Simulation summary

Li2Si3O7 (space group Pbcm), at 300 K
functional: r2SCAN meta-GGA
frequency below which heat is carried (50%): 101 cm-1
frequency below which heat is carried (90%): 332 cm-1

cesium dichloroiodide (space group R-3m), for T = 300 K
functional: r2SCAN+rVV10
frequency below which heat is carried (50%): 37 cm-1
frequency below which heat is carried (90%): 241 cm-1

NiCoMnF6 (space group P42nm), at 300 K
functional: r2SCAN+U
frequency below which heat is carried (50%): 76 cm-1
frequency below which heat is carried (90%): 200 cm-1

gadolinium tungstate (space group C2/c), for T = 300 K
functional: r2SCAN meta-GGA
frequency below which heat is carried (50%): 39 cm-1
frequency below which heat is carried (90%): 244 cm-1

magnesium bismuthate (space group P42/mnm), for T = 300 K
functional: r2SCAN meta-GGA
frequency below which heat is carried (50%): 59 cm-1
frequency below which heat is carried (90%): 147 cm-1

Nb2C (space group Pnma), at 600 K
functional: r2SCAN meta-GGA
frequency below which heat is carried (50%): 147 cm-1
frequency below which heat is carried (90%): 213 cm-1

sulvanite copper niobium sulfide (space group P-43m), for T = 300 K
functional: r2SCAN meta-GGA
frequency below which heat is carried (50%): 41 cm-1
frequency below which heat is carried (90%): 78 cm-1

ZnSiAsP (space group Cc), at 300 K
functional: r2SCAN meta-GGA
frequency below which heat is carried (50%): 48 cm-1
frequency below which heat is carried (90%): 102 cm-1

molybdenum sulfide selenide (space group P-6m2), for T = 300 K
functional: r2SCAN+rVV10
frequency below which heat is carried (50%): 87 cm-1
frequency below which heat is carried (90%): 151 cm-1

intermetallic CrBe2 (space group P63/mmc), for T = 600 K
functional: r2SCAN meta-GGA
frequency below which heat is carried (50%): 135 cm-1
frequency below which heat is carried (90%): 431 cm-1

lanthanum cobalt indium oxide La2CoInO6 (space group P21/c), for T = 600 K
functional: r2SCAN+U
frequency below which heat is carried (50%): 53 cm-1
frequency below which heat is carried (90%): 220 cm-1

barium calcium copper fluoride Ba2CaCu3F14 (space group C2/c), for T = 300 K
functional: r2SCAN meta-GGA
frequency below which heat is carried (50%): 42 cm-1
frequency below which heat is carried (90%): 145 cm-1

Cu3TaSe3S (space group R3m), for T = 300 K
functional: r2SCAN meta-GGA
frequency below which heat is carried (50%): 32 cm-1
frequency below which heat is carried (90%): 67 cm-1

Al6(BO3)5F3 (space group P63/m), for T = 600 K
functional: r2SCAN meta-GGA
frequency below which heat is carried (50%): 100 cm-1
frequency below which heat is carried (90%): 299 cm-1

EuSbO4 (space group P21/c), at 600 K
functional: r2SCAN meta-GGA
frequency below which heat is carried (50%): 60 cm-1
frequency below which heat is carried (90%): 217 cm-1

strontium bismuth iron oxide Sr2BiFeO6 (space group P21/c), for T = 300 K
functional: r2SCAN+U
frequency below which heat is carried (50%): 56 cm-1
frequency below which heat is carried (90%): 204 cm-1

TlZr2(PO4)3 (space group R-3c), for T = 300 K
functional: r2SCAN meta-GGA
frequency below which heat is carried (90%): 342 cm-1

ZnPtTeO6 (space group P-31c), for T = 600 K
functional: r2SCAN meta-GGA
frequency below which heat is carried (50%): 72 cm-1
frequency below which heat is carried (90%): 233 cm-1

Zr3O3N2 (space group Cm), for T = 300 K
functional: r2SCAN meta-GGA
frequency below which heat is carried (50%): 70 cm-1
frequency below which heat is carried (90%): 205 cm-1

O1-nickel dioxide (space group P-3m1), for T = 600 K
functional: r2SCAN+U+rVV10
frequency below which heat is carried (50%): 184 cm-1
frequency below which heat is carried (90%): 346 cm-1

gold rhodium sulfide AuRhS2 (space group C2/c), for T = 600 K
functional: r2SCAN meta-GGA
frequency below which heat is carried (50%): 82 cm-1
frequency below which heat is carried (90%): 182 cm-1

hafnium ruthenium telluride HfRuTe (space group F-43m), for T = 600 K
functional: r2SCAN meta-GGA
frequency below which heat is carried (50%): 78 cm-1
frequency below which heat is carried (90%): 151 cm-1

BeZnGe2As4 (space group I-42m), for T = 600 K
functional: r2SCAN meta-GGA
frequency below which heat is carried (50%): 53 cm-1
frequency below which heat is carried (90%): 112 cm-1

VSiF6 (space group R-3), at 300 K
functional: r2SCAN+U
frequency below which heat is carried (50%): 69 cm-1
frequency below which heat is carried (90%): 159 cm-1